1. Ba2ZnBiAs in P21/m: r²SCAN + spin-orbit coupling (remark: The undoped crystal's own electrons and holes change the coefficient by 10 μV/K or more up to 10¹⁸ per cm³ at 600 K and up to 10¹⁹ at 900 K, and the second set's often at heavier doping and lower temperature too. Those values hang on the gap, and on giving electrons and holes the same relaxation time. r2SCAN usually makes a gap too narrow. HSE06 gives these bands a gap of 0.57 eV) Seebeck coefficient S of the undoped material at 600 K along the principal axis of lowest conductivity -65 μV K⁻¹, Seebeck coefficient S of the undoped material at 900 K along the principal axis of lowest conductivity -106 μV K⁻¹
2. YbMgGa4 in P-6m2: HSE06 + spin-orbit coupling thermoelectric power of the undoped crystal parallel to the a axis at 300 K -13 μV K⁻¹, thermoelectric power of the undoped crystal parallel to the a axis at 600 K -23 μV K⁻¹, thermoelectric power of the undoped crystal parallel to the a axis at 900 K -30 μV K⁻¹, Seebeck tensor component Scc at 300 K without doping 5 μV K⁻¹, Seebeck tensor component Scc at 600 K without doping 10 μV K⁻¹, Seebeck tensor component Scc at 900 K without doping 15 μV K⁻¹
3. WAl5 in P6322: HSE06 + spin-orbit coupling thermoelectric power of the undoped crystal parallel to the a axis at 300 K 1 μV K⁻¹, thermoelectric power of the undoped crystal parallel to the a axis at 900 K 1 μV K⁻¹, Seebeck tensor component Scc at 300 K without doping -2 μV K⁻¹, Seebeck tensor component Scc at 600 K without doping -5 μV K⁻¹
4. Ag2HgGeTe3S in Cm: r²SCAN + spin-orbit coupling (remark: The undoped crystal's own electrons and holes change the coefficient by 10 μV/K or more up to 10¹⁹ per cm³ at 600 K and up to 10²⁰ at 900 K, and the second set's often at heavier doping and lower temperature too. Those values, of which some even have their sign reversed, hang on the gap, and on giving electrons and holes the same relaxation time. r2SCAN usually makes a gap too narrow. HSE06 gives these bands a gap of 0.62 eV) thermoelectric power of the undoped crystal along its lowest-resistivity direction at 300 K -121 μV K⁻¹, thermoelectric power of the undoped crystal along its lowest-resistivity direction at 600 K -139 μV K⁻¹, thermoelectric power of the undoped crystal along its lowest-resistivity direction at 900 K -143 μV K⁻¹, Seebeck coefficient S of the undoped material at 300 K along the axis of second-highest conductivity -124 μV K⁻¹, Seebeck coefficient S of the undoped material at 600 K along the axis of second-highest conductivity -138 μV K⁻¹, Seebeck coefficient S of the undoped material at 900 K along the axis of second-highest conductivity -190 μV K⁻¹